First-principles data

When intermetallic Cr3Ir in Pm-3m is calculated with SevenNet-0 (machine-learned potential), the volume of the conventional unit cell is 51.39 Å³ and the number of formula units Z is 1.

When Li2ClF in P4/mmm is calculated with PET-OMAD-S (machine-learned potential), the volume of the conventional unit cell is 50.89 Å³ and the number of formula units Z is 1.